Formula	Space group	Functional	Result
gallium antimonate	P2_1/c	DFT-r2SCAN	nearest neighbours (Sb–O) 1.96 Å; nearest neighbours (Ga–O) 1.97 Å
Ag2PuCl6	P42/mnm	r²SCAN+U	nearest neighbours (Pu–Cl) 2.63 Å; nearest neighbours (Ag–Cl) 2.71 Å